Computed values

half-Heusler TiPtGe [F-43m]; PBE0; unit cell volume (12 atoms) 208.3 Å³
intermetallic LaAu₂Sn [R3̄m, #166]; GGA-PBEsol; unit cell volume (hexagonal axes) 272.5 Å³; number of atoms in the cell 12